Calculated properties

1. Rb3Li2NpCl9 (rubidium lithium neptunium chloride) (P-3m1): r²SCAN+U total magnetic moment per formula unit 3.0 μB
2. intermetallic Ir2CoZn (P4mm): r2SCAN meta-GGA (remark: another spin order may be lower) total spin moment 1.58 μB/formula unit
3. Mn2SeSO8 (Amm2): PBEsol0 (remark: another spin order may be lower) magnetic moment 10.00 μB per formula unit
4. B20 MnSi (P213): DFT (PBEsol) total magnetic moment per formula unit 0.93 μB